BaSrBi10 (C2/m, monoclinic); vdW-DF3-opt2; volume of the unit cell (24 atoms) 807.1 Å³; volume per atom 33.63 Å³
anatase-type zirconium(IV) oxide; PBE; cell volume (12 atoms) 174.9 Å³
KPtAs (P213); r2SCAN+rVV10; volume of the conventional unit cell (Z = 4) 294.6 Å³
SnGe2SiC2 (P1); MACE-MPA-0 (machine-learned potential) (remark: doubtful: it relaxed to a cell whose proportions differ from the given one's by over 8%); volume of the conventional unit cell (12 atoms) 197.2 Å³
PtZnAg2 (P-6m2, hexagonal); LDA; unit cell volume (4 atoms) 59.81 Å³
MgNiF4 (Cmmm); PET-OMat-S (machine-learned potential); unit-cell volume (12 atoms) 137.3 Å³; volume per atom 11.44 Å³
potassium acid fluoride (P63/mmc, hexagonal); PBEsol; cell volume V 136.0 Å³; number of atoms in the cell 8
L12 scandium trialuminide; r2SCAN+SOC; volume of the conventional unit cell (4 atoms) 68.21 Å³